Q: What does r2SCAN meta-GGA give for niobium substituting for hafnium complexed with fluorine substituting for oxygen in monoclinic HfO$_2$ (P2$_1$/c)?
A: The minimum energy found with respect to the nearest pair for charge +2 and defect–defect distance 4.87 Å is -0.19 eV and the minimum energy found with respect to the nearest pair for charge +2 and defect–defect distance 4.98 Å is -0.18 eV.

Q: What does r2SCAN meta-GGA give for LaYMgAl (F$\bar{4}$3m)?
A: The ΔE$_f$ is -0.29 eV atom⁻¹.

Q: What does r2SCAN meta-GGA give for Sc$_2$AgGa$_2$ (C2/m)?
A: The ρλ along the worst axis is 36.9 ×10⁻¹⁶ Ω m².

Task: estimate the r2SCAN+U result for Cs$_2$CrH$_4$F$_{10}$ (P2$_1$/c).
Answer: opposite-spin valence band edge below the VBM 1.54 eV and CBM offset between the two spin channels 1.46 eV

Task: estimate the HSE06 hybrid DFT result for Ba$_2$YMnTe$_5$ (Cmc2$_1$).
Answer: computed energy gap for one spin direction 1.86 eV

Q: What does r2SCAN meta-GGA give for CsAgIrF6 (C2)?
A: The magnetic moment on the iridium atom is 0.51 μ_B.

Q: What does r2SCAN meta-GGA give for a (1 0 0)-oriented surface of Na$_2$CuV$_2$O$_4$F$_6$·2H$_2$O (P2$_1$/c) (terminated by F over Na)?
A: The surface formation energy is 0.45 J m-2.

Task: estimate the r2SCAN+rVV10 result for CsO (011) with a KDyS$_2$ (10$\bar{1}$4) overlayer.
Answer: W$_{sep}$ 0.217 J m-2, shortest film–substrate distance 3.51 Å and interface dipole 0.699 eV